At the r2SCAN with spin–orbit coupling level, tetragonal AlInSe4Zn (space group I-4) shows a valence-band Δ_SO of 0.36 eV, a SOC-induced valence-band spin splitting of 0.00 meV, an α (VB spin splitting) of 0.05 eV Å, a spin-splitting energy ΔE (CB) of 0.00 meV and a spin-splitting strength α in the conduction band of 0.07 eV Å. At the DFT-r2SCAN level, rhombohedral LuO3Sc (space group R-3c) shows a m_h* (harmonic average over directions) of 0.866 m0. According to DFT-r2SCAN, orthorhombic AuSc3Si3 (space group Pnma) has a minimum Si–Si interatomic distance of 2.34 Å, a minimum gold–silicon bond distance d_min of 2.46 Å and a minimum scandium–silicon bond distance d_min of 2.76 Å. At the DFT-HSE06 level, orthorhombic AsBaMgSbSr (space group Cmc2_1) shows a computed lowest direct bandgap of 1.90 eV, a computed electronic band gap E_g with SOC included of 1.48 eV and a computed smallest direct gap including spin–orbit coupling (SOC) of 1.76 eV. At the DFT-r2SCAN level, hexagonal Pd2Si (space group P6_3/mmc) shows a density of states N(E) averaged over approximately E_F ± 0.2 eV of 0.412 states/eV per atom. According to r2SCAN+U, monoclinic Mg4Mo2O9 (space group C2/c) has a Mo local moment of 0.49 μ_B. According to DFT-r2SCAN, Ba2IrPt3Sb4 (space group P-4m2) has a hyperbolic bandwidth of 0.00 eV and an average interband dielectric loss factor ε″ over the 800–2500 nm band of 25. At the DFT-r2SCAN level, monoclinic CuPtSe4 (space group P2/m) shows a cell volume per atom of 20.8 Å3/atom. According to DFT-r2SCAN, FrCo5Se8 (space group C2/m) has a computed electronic band gap E_g with SOC included of 0.00 eV. According to r2SCAN+rVV10 with HSE06 band edges, ZrGe(110) [Pnma]/InGaSb2(100) [P-4m2] [zincblende (110)] (remark: this method failed a lab check: a barrier's change between two metals on one substrate) has an electron barrier height of 0.03 eV and a hole barrier height of 0.08 eV. According to DFT-r2SCAN, orthorhombic Au4Cu6Pt2Y (space group Immm) has a cell volume per atom of 15.1 Å3/atom. At the DFT-r2SCAN level, triclinic RhS8V4 (space group P-1) shows a PDOS(E_F) of rhodium 4d orbitals per eV per atom of Rh of 0.17, a PDOS(E_F) of vanadium 3d orbitals per eV per atom of V of 0.33 and a PDOS(E_F) of sulfur 3p orbitals per eV per atom of S of 0.052.